Calculated properties

## ZnInSn (space group P-1)
r²SCAN results
volume: 23 A^3/atom